Calculated properties

| compound | space group | functional | volume [Å³ per atom] |
|---|---|---|---|
| Hf2O6Zr | Cm | OFR2 | 12.8 |